DFT results

cubic Mn2RuAl (F-43m) | r²SCAN (remark: metallic, and in good metals electrons carry most of the heat) | ratio of bulk modulus to shear modulus 1.87 | longitudinal sound velocity 5.95 km/s | shear-wave speed cs 3.33 km/s | vm 3.70 km/s | Debye characteristic temperature 459 K | theoretical minimum κL 1.2 W/(m K)
C6H16F4N2Si (P21) | r2SCAN+rVV10 | elastic stiffness C46 -0.2 GPa
La4IrGa3 (Pmm2) | r²SCAN | 5d orbital population per La atom (occupied states) 2.1 | normalized first moment of the occupied La 5d projected density of states about EF -1.71 eV | 4f orbital population per La atom (occupied states) 0.1 | normalized first moment of the occupied La 4f projected density of states about EF -1.32 eV | 5d orbital population per Ir atom (occupied states) 8.0 | normalized first moment of the occupied Ir 5d projected density of states about EF -2.48 eV
MgHgZn2S4 (I-42m), Zn vacancy, in the growth that favours it most | r2SCAN with HSE06 band edges (remark: further charges may be stable) | defect formation energy at the valence band maximum (q = +4) 0.96 eV | defect formation energy at the valence band maximum (q = +3) 0.88 eV | defect formation energy at the valence band maximum (q = +2) 0.93 eV | defect formation energy at the valence band maximum (q = 0) 2.34 eV | defect formation energy at the valence band maximum (q = -1) 3.25 eV | defect formation energy at the valence band maximum (q = -2) 4.45 eV
triclinic C17H14O (P-1) | r2SCAN+rVV10 | CBM effective mass 11.00 m₀
tetragonal Ba4CuAuAs2 (P4/nmm), superlattice with a 2 + 2 repeat | PBEsol | atomic volume 29.9 Å3/atom
monoclinic hafnium selenite (P2_1/c), n-type conduction | HSE06 + spin-orbit coupling | maximum PF/τ at 300 K 8.2 ×10¹⁰ W/(m K² s) | maximum PF/τ at 600 K 24 ×10¹⁰ W/(m K² s) | maximum PF/τ at 900 K 33 ×10¹⁰ W/(m K² s)
monoclinic C7H11MnN2O4P (P2_1) | r2SCAN+rVV10 | in-plane electron effective mass 9.7 m₀ | density of states effective mass for electrons 10 m₀ | effective conduction band density of states (300 K) 8e+20 cm⁻³ | gap to the next-higher conduction band in the same spin channel 0.03 eV | density-of-states mass md* for holes 26 m₀ | effective valence band density of states (300 K) 3.2e+21 cm⁻³
tetragonal Tl2MnBr5 (P4/mmm) | HSE06 | max. abs. magnetic moment per Mn atom (within atomic spheres) 4.07 μ_B
monoclinic vanadium diselenide (C2/m) | r2SCAN+rVV10 | V 3d PDOS at EF (states/eV/V atom) 0.93 | Se 4p PDOS at EF (states/eV/Se atom) 0.18
tetragonal Ti2Ni9Zn (P4/mmm) | r²SCAN | ⟨q_Bader⟩(Ti) 1.45 e | ⟨q_Bader⟩(Ni) -0.36 e | ⟨q_Bader⟩(Zn) 0.31 e
orthorhombic Sr4RhTaO8 (Cmmm) | r²SCAN | maximum polar LO phonon wavenumber 783 cm⁻¹
Mn3Ni12Sb (P4/mmm) | r²SCAN | Vzz(Sb) 3.93 ×10²¹ V/m² | ηQ(Sb) 0.00 | magnitude of the Sb quadrupole coupling constant 51.6 MHz | highest zero-field quadrupole resonance frequency of the Sb nuclei 15.5 MHz
Mn2Co4Ga2C (I4/mmm) | r²SCAN | G 97.9 GPa | modulus of elasticity 252 GPa | Poisson ratio (ν) 0.29 | D_calc 8.16 g/cm3 | bulk modulus B 200 GPa | A^U 0.25
ZrNiCu4 (F-43m) | HSE06 | frequency of the lowest Γ-point optical mode (negative values denote imaginary frequencies) 85.69 cm⁻¹
tetragonal Mg2IrPt (P4/mmm) | r²SCAN | unscreened Drude plasma frequency ħω_p 6.44 eV | minimum unscreened ħω_p over polarizations 5.44 eV | lowest bulk plasmon energy 16.71 eV | quasi-static Q_LSPR (−ε1/ε2) at 633 nm 0.56 | solar absorptance αs (opaque) 31 % | fraction of daylight transmitted by a 10-nm-thick film 26 %